First-principles data

According to r2SCAN with HSE06 band edges, substitutional Al on the Mg site in MgGaF5 (C2221) (remark: further charges may be stable) has a unpaired electrons (charge +1) of 0.00 and a unpaired electrons (charge 0) of 1. At the r2SCAN+rVV10 level, the (0001) surface of CaAl2Si2-type BaMg2As2 (P-3m1) (ending in Mg over As, from the bulk band edges) shows a surface electron affinity of 2.70 eV. At the r2SCAN+U level, LiNi2P3O10 (P21/m) shows a shear modulus of 62.2 GPa, a Young's modulus of 159 GPa, a Poisson ratio of 0.28, a density of 3.69 g/cm³, a hydrostatic bulk modulus of 117 GPa and a universal anisotropy index of 0.62. According to r2SCAN with HSE06 band edges, substitutional Mg on the Al site in CaAl4S7 (Pmn21) (4b position, fractional coordinates 0.25, 0.84, 0.73) has a unpaired electrons (charge +1) of 0.00, a unpaired electrons (charge 0) of 1 and a unpaired electrons (charge -1) of 0.00. According to r²SCAN, VCoIrZn (F-43m) (remark: metallic, and in good metals electrons carry most of the heat) has a bulk over shear modulus of 2.75, a longitudinal sound speed of 5.30 km/s, a transverse sound speed of 2.62 km/s, a mean sound speed of 2.94 km/s, a Debye temperature of 375 K and a minimum lattice thermal conductivity of 1.1 W/(m K). At the r2SCAN+rVV10 level, CsNaSrCl4 (P21/m) shows an energy above hull of 92 meV/atom, a cohesive energy of 3.76 eV/atom and a density of 2.86 g/cm³. At the r²SCAN level, NbPd9Ga2 (P4/mmm) shows an energy of formation of -0.49 eV per atom. At the HSE06 + SOC level, a MgS/ZnCdS (Zn fraction 0.375) heterostructure (substrate: GaAs(110)) shows an electron barrier from the first layer into the second of -1.12 eV, a hole barrier from the first layer into the second of -0.968 eV, a calculated first layer's gap of 4.53 eV and a calculated second layer's gap of 2.44 eV. At the r2SCAN+rVV10 level, CuTa2S4 (P3m1) shows an interband ε2 (3 eV) of 8.3 and an interband ε2 (5 eV) of 10. According to GGA-PBEsol, NiRhF6 (R-3) has a lowest optical phonon at the zone centre (negative if imaginary) of 140.7 cm⁻¹. According to r²SCAN, CeNi4Zn (P-6m2) has a density of 8.72 g/cm³, an energy above competing phases of 54 meV/atom, a cohesive energy of 4.31 eV/atom and a states at Fermi level of 0.93 per eV per atom. According to r²SCAN, a pair made of substitutional Zr on the Si site and an O-site vacancy in alpha-quartz SiO2 (remark: Zr_Si–v_O(+2) may not be converged) has a transition level above valence band (+2/0) of 2.47 eV. At the r²SCAN level, Sc2S (Pnma) shows a mean Bader basin volume (Sc) of 15.6 Å³ and a mean Bader basin volume (S) of 24.7 Å³. According to HSE03, B2 NiAl has a density of states within about 0.4 eV of the Fermi level of 0.303 states/eV per atom. At the r2SCAN+U level, CoPtF6 (P-31c) shows an energy above hull of 11 meV/atom, a density of 6.36 g/cm³ and a formation energy with spin-orbit coupling of -1.893 eV/atom. In the lab, CoPtF6 (LiSbF6 type, R-3) shows a density of 6.09 g/cm³ (powder). At the r²SCAN level, NaSc3(H2PO3)6(HPO3)2 (P-1) shows an elastic constant (C11) of 30.7 GPa, an elastic constant (C12) of 21.1 GPa, an elastic constant (C13) of 22.5 GPa, an elastic constant (C22) of 93.0 GPa, an elastic constant (C23) of 15.4 GPa and an elastic constant (C33) of 83.4 GPa. According to r2SCAN+rVV10, Rb2Na2P2Se6 (C2/m) has a field gradient Vzz (Rb) of -4.69 ×10²¹ V/m², a field gradient's asymmetry (Rb) of 0.63, a quadrupole coupling size (Rb) of 15.1 MHz, a highest NQR line (Rb) of 8.05 MHz, a field gradient Vzz (Na) of 0.045 ×10²¹ V/m² and a field gradient's asymmetry (Na) of 0.53. According to HSE, C22H32S4 (P-1) has a calculated band gap of 2.56 eV. According to HSE06+D3, Na7AsS2 (Cmcm) has a calculated least direct gap of 1.98 eV, a calculated band gap with spin-orbit coupling of 1.86 eV, a density of 2.39 g/cm³ and an energy above competing phases of 20 meV/atom. According to r²SCAN, RhPt3In2 (Pmc21) has a mean interband ε2 from 800 to 2500 nm of 52. At the r2SCAN with HSE06 band edges level, N on O's site in Sr2DyNbO6 (P21/c) (site 4e at 0.35 0.23 0.05) (remark: 4f levels left out) shows a transition level below conduction band (+3/+2) of 3.60 eV, a transition level above valence band (0/-1) of 2.00 eV and a transition level below conduction band (0/-1) of 2.88 eV. At the PET-MAD-S 1.6 (machine-learned potential) level, Cu2ZnZrSSe3 (P1) shows a lowest optical phonon at the zone centre (negative if imaginary) of 51.87 cm⁻¹. At the HSE level, VSn(001) surface (I4/mmm) (thickness t = 7.4 Å) (remark: doubtful) shows a density of states within about 0.2 eV of the Fermi level of 0.543 states/eV per atom. According to r²SCAN, AgGe2As3 (Cc) has a mean Bader basin volume (Ag) of 23.1 Å³, a mean Bader basin volume (Ge) of 20.1 Å³ and a mean Bader basin volume (As) of 26.7 Å³. According to r2SCAN+rVV10, C14H12CuN4O4 (P21/c) has an electron mass (at 4° from [10−1]) of 43 m_e. According to TPSS, LaAg4Sn (F-43m) has an energy of formation of -0.26 eV per atom. At the r²SCAN level, WFe2Pt (I-4m2) shows a net moment of 0.96 μB per atom. At the r2SCAN+rVV10 level, BaCaAg2Bi2 (P-3m1) (remark: metallic, and in good metals electrons carry most of the heat) shows a bulk over shear modulus of 1.67, a longitudinal sound speed of 3.21 km/s, a transverse sound speed of 1.85 km/s, a mean sound speed of 2.06 km/s, a Debye temperature of 199 K and a minimum lattice thermal conductivity of 0.41 W/(m K). According to r²SCAN, Ti5S8(001) surface (C2/m) (2 S termination above 3 Ti and, on the other side, 2 S termination above 2 Ti) has a mean surface energy of 0.72 J/m² and a mean tensile surface stress averaged over directions of 0.5 N/m. According to r2SCAN+rVV10, HgSn2Br6 (C2/m) has an electron mass (along b) of 0.96 m_e, an electron mass (at 26° from [101]) of 1.0 m_e and an electron mass (at 2° from [10−1]) of 2.2 m_e. At the HSE level, substitutional Zr on the Mo site at the Mo(110)/4H-SiC(0001) interface (1.22×10¹⁴ atoms/cm²) (remark: the contact is strongly strained; an idealized interface; the same calculation in r2SCAN failed its lab check on Si and Ge) shows an energy relative to the main interface site (in place of Mo, in the first atomic layer of Mo) of 0.00 eV and an energy relative to the main interface site (in place of Mo, in the interior of Mo) of 1.21 eV. According to r²SCAN, LaNiIrGa2 (I-4m2) has a unscreened plasma energy of free electrons of 4.26 eV, a least unscreened plasma energy over polarisations of 3.46 eV, a lowest plasmon of 13.70 eV, a plasmonic quality −ε1/ε2 at 633 nm of 0.28, a sunlight absorbed by an opaque piece of 41 % and a daylight through a 10 nm film of 30 %.